Computed values

According to BLYP, green phase Gd-211 has a volume of the conventional unit cell (Z = 4) of 544.3 Å³.
According to DFT (r2SCAN), Ba2GaSe (space group Cmcm) has a volume of the conventional unit cell of 594.7 Å³ and a number of formula units Z of 4.
At the PET-OMAD-S (machine-learned potential) level, gallium orthoarsenate (space group I-4) shows a volume of the conventional unit cell (12 atoms) of 196.5 Å³.
At the PET-OMat-S (machine-learned potential) level, Mn5O13Sr5 (space group P4/m) (remark: not the ground state) shows a volume of the conventional unit cell (23 atoms) of 297.7 Å³.
According to PET-OMAD-S (machine-learned potential), Ge3N8SiZn4 (space group P1) has a volume of the conventional unit cell of 186.2 Å³ and a number of formula units Z of 1.
At the r2SCAN+U+rVV10 level, tolbachite (cupric chloride) shows a volume of the conventional unit cell (6 atoms) of 126.8 Å³ and a volume per atom of 21.13 Å³.
According to DFT (LDA), ordered CdTe0.5S0.5 (space group P-4m2) has a volume of the conventional unit cell (4 atoms) of 113.3 Å³.
At the DFT (r2SCAN) level, MnNbTi (space group I4mm) shows a volume of the conventional unit cell (6 atoms) of 89.28 Å³.
According to hybrid DFT (HSE06), Au3Co2NiO6 (space group C2/m) (remark: not the ground state) has a volume of the conventional unit cell (Z = 2) of 266.9 Å³ and a volume per atom of 11.12 Å³.
At the r2SCAN+SOC level, ordered Ba0.5Sr0.5F (space group R-3m) shows a volume of the conventional unit cell (hexagonal axes) of 340.7 Å³ and a number of atoms in the cell of 12.
According to r2SCAN+D3(BJ), Br2Cu2Se (space group Pmmm) has a volume of the conventional unit cell (Z = 1) of 131.9 Å³.
At the r2SCAN+rVV10 level, Cs3Tl5 (space group R3m) shows a volume of the conventional unit cell (hexagonal axes) of 1920 Å³ and a number of formula units Z of 6.
At the r2SCAN+rVV10 level, AgInS4Zn2 (space group I-4) shows a volume of the conventional unit cell of 345.3 Å³ and a number of formula units Z of 2.
At the r2SCAN+U level, Fe31O48 (space group R3) shows a volume of the conventional unit cell (hexagonal axes) of 2425 Å³ and a number of atoms in the cell of 237.
At the DFT-PBEsol level, ZnGePAs (space group R3m) shows a volume of the conventional unit cell (hexagonal axes) of 253.5 Å³, a number of formula units Z of 3 and a volume per atom of 21.13 Å³.
According to DFT (r2SCAN), Br6SnV2 (space group P2/m) has a volume of the conventional unit cell of 552.4 Å³ and a number of formula units Z of 2.
According to DFT-PBEsol, Cu2Ge2Th (space group I4/mmm) has a volume of the conventional unit cell of 171.3 Å³ and a number of atoms in the cell of 10.
At the DFT (r2SCAN) level, Co4InZr (space group F-43m) shows a volume of the conventional unit cell of 335.5 Å³, a number of formula units Z of 4 and a volume per atom of 13.98 Å³.
According to PET-MAD-S 1.6 (machine-learned potential), SSc2Se2 (space group C2/m) has a volume of the conventional unit cell of 463.1 Å³ and a number of formula units Z of 4.
At the DFT (r2SCAN) level, CaO3Sn2 (space group Pnma) shows a volume of the conventional unit cell (24 atoms) of 422.4 Å³.
At the DFT (r2SCAN) level, Li2MoN2 (space group P6_3/mmc) shows a volume of the conventional unit cell (10 atoms) of 87.00 Å³ and a volume per atom of 8.700 Å³.
According to DFT (r2SCAN), Al3Mg3Ti2 (space group Pmmm) has a volume of the conventional unit cell of 139.8 Å³ and a number of formula units Z of 1.
According to SevenNet-l3i5 (machine-learned potential), ordered YSc3Al0.5Ga0.5N5 (space group P1) has a volume of the conventional unit cell of 237.1 Å³, a number of atoms in the cell of 20 and a volume per atom of 11.85 Å³.
At the PET-OMAD-S (machine-learned potential) level, L12 niobium trialuminide shows a volume of the conventional unit cell (4 atoms) of 62.16 Å³.
According to HSE06+D3(BJ), ordered ZrNBr0.5I0.5 (space group Pmm2) has a volume of the conventional unit cell (6 atoms) of 131.2 Å³.
According to r2SCAN+D3(BJ), S6SnV2 (space group C2/m) has a volume of the conventional unit cell (18 atoms) of 353.9 Å³.
At the DFT (r2SCAN) level, O6ScY3 (space group Ibca) shows a volume of the conventional unit cell of 1132 Å³ and a number of atoms in the cell of 80.
At the r2SCAN+rVV10 level, C20H24N8O6S6 (space group P-1) shows a volume of the conventional unit cell of 661.1 Å³ and a number of atoms in the cell of 64.
According to DFT (r2SCAN), Ag2O5PtZr (space group Pmn2_1) has a volume of the conventional unit cell of 483.8 Å³ and a number of atoms in the cell of 36.
At the DFT-PBEsol level, BrSbSr (space group Fdd2) shows a volume of the conventional unit cell of 802.9 Å³, a number of atoms in the cell of 24 and a volume per atom of 33.45 Å³.
According to PET-MAD-S 1.6 (machine-learned potential), In2N3Sc (space group P3m1) has a volume of the conventional unit cell (6 atoms) of 91.54 Å³.
At the PET-OMAD-S (machine-learned potential) level, Cr2Ta (space group P6_3/mmc) shows a volume of the conventional unit cell (Z = 4) of 161.3 Å³ and a volume per atom of 13.44 Å³.